Formula & Space group & Method & Result & expt. \\
\hline
monoclinic MnNi4Rh & C2/m & r²SCAN & energy above hull 45 meV/atom; cohesive energy 4.64 eV/atom; states at Fermi level 0.73 per eV per atom; unenhanced Sommerfeld coefficient 10.32 mJ/(mol K²); density 9.29 g/cm³ & - \\
tetragonal Ti5Ir4Zn & P4/mmm & r²SCAN & energy above hull 80 meV/atom; cohesive energy 6.09 eV/atom; states at Fermi level 0.98 per eV per atom; unenhanced Sommerfeld coefficient 23.0 mJ/(mol K²); density 11.9 g/cm³; formation energy with spin-orbit coupling -0.747 eV/atom & - \\
La8RhGa2 & C2/m & r²SCAN & energy above hull 39 meV/atom; cohesive energy 4.28 eV/atom; states at Fermi level 0.85 per eV per atom; unenhanced Sommerfeld coefficient 22.0 mJ/(mol K²); density 6.77 g/cm³ & - \\
tetragonal Zr2Cu & I4/mmm & r²SCAN & energy above hull 0.0 meV/atom; cohesive energy 5.22 eV/atom; states at Fermi level 0.53 per eV per atom; unenhanced Sommerfeld coefficient 3.78 mJ/(mol K²); density 7.05 g/cm³ & - \\
orthorhombic YCuZn2 & Cmcm & r²SCAN & energy above hull 24 meV/atom; cohesive energy 3.09 eV/atom; states at Fermi level 0.48 per eV per atom; unenhanced Sommerfeld coefficient 4.52 mJ/(mol K²); density 6.82 g/cm³ & - \\
rock-salt europium selenide (EuSe) & Fm-3m & r²SCAN+rVV10 & energy above hull 0.0 meV/atom; cohesive energy 4.90 eV/atom; states at Fermi level 0.28 per eV per atom; unenhanced Sommerfeld coefficient 1.32 mJ/(mol K²); density 6.83 g/cm³ & cohesive energy = 861.8 kJ/mol (atomisation enthalpy at 298.15 K, weighted average of three measurements, Knudsen effusion mass spectrometry), density = 6.45 g/cm³ (halite) \\
La2MgAu4Sn3 & P-4m2 & r²SCAN & energy above hull 15 meV/atom; cohesive energy 4.03 eV/atom; states at Fermi level 0.34 per eV per atom; unenhanced Sommerfeld coefficient 8.1 mJ/(mol K²); density 10.05 g/cm³; formation energy with spin-orbit coupling -0.745 eV/atom & - \\
FeCoPt6 & P4/mmm & r²SCAN & energy above hull 2 meV/atom; cohesive energy 5.65 eV/atom; states at Fermi level 0.82 per eV per atom; unenhanced Sommerfeld coefficient 15.52 mJ/(mol K²); density 18.33 g/cm³; formation energy with spin-orbit coupling -0.198 eV/atom & - \\